First-principles data

Task: estimate the vdW-DF-cx result for LaTi2NiPd (I4mm).
Answer: unit cell volume 189.9 Å³ and number of atoms in the cell 10

Task: estimate the HSE06 hybrid DFT result for Ti2Te3Se3O16 (R-3).
Answer: unit cell volume (hexagonal axes) 2146 Å³ and number of atoms in the cell 144

Task: estimate the r²SCAN+SOC result for Ti3Mo5 (P4/mmm, no. 123).
Answer: unit cell volume (Z = 1) 125.5 Å³

Q: What does r²SCAN+rVV10 give for potassium lead chloride (P21/c, no. 14)?
A: The unit cell volume is 860.5 Å³, the number of atoms in the cell is 32 and the volume per atom is 26.89 Å³.

Q: What does PET-OMAD-S (machine-learned potential) give for MgHg2Be2S5 (Imm2)?
A: The unit cell volume is 395.9 Å³, the number of atoms in the cell is 20 and the volume per atom is 19.79 Å³.

Task: estimate the r²SCAN+rVV10 result for InNF (C2/m).
Answer: unit cell volume 249.6 Å³, number of atoms in the cell 12 and volume per atom 20.80 Å³

Task: estimate the r2SCAN meta-GGA result for La2Bi4Sn6O21 (I-42d, no. 122).
Answer: unit cell volume 1840 Å³ and number of formula units Z 4

Q: What does SevenNet-0 (machine-learned potential) give for FeNi (Pm-3m, no. 221)?
A: The unit cell volume is 23.08 Å³ and the number of formula units Z is 1.

Q: What does PET-OMAD-S (machine-learned potential) give for La3TlIn (Imm2, no. 44)?
A: The unit cell volume (10 atoms) is 306.3 Å³ and the volume per atom is 30.63 Å³.

Q: What does r2SCAN meta-GGA give for SrY4In5 (P4/mmm, no. 123)?
A: The unit cell volume is 277.8 Å³, the number of atoms in the cell is 10 and the volume per atom is 27.78 Å³.

Q: What does BLYP give for HfZr3C4 (P4/mmm, no. 123)?
A: The unit cell volume is 107.1 Å³, the number of formula units Z is 1 and the volume per atom is 13.38 Å³.

Q: What does r2SCAN meta-GGA give for CuFe2S3 (Imm2, no. 44)?
A: The unit cell volume (12 atoms) is 219.2 Å³ and the volume per atom is 18.27 Å³.

Task: estimate the PET-OMat-S (machine-learned potential) result for Cd3S2Se (Imm2, no. 44).
Answer: unit cell volume (Z = 2) 328.1 Å³

Task: estimate the r2SCAN meta-GGA result for SrMgRuGa2 (P4/mmm, no. 123).
Answer: unit cell volume (Z = 1) 114.2 Å³

Task: estimate the r2SCAN meta-GGA result for NaHgF2 (R-3m).
Answer: unit cell volume (hexagonal axes, Z = 3) 189.3 Å³

Task: estimate the r2SCAN meta-GGA result for Y2GaCrO6 (P21/c, no. 14).
Answer: unit cell volume 219.2 Å³ and number of atoms in the cell 20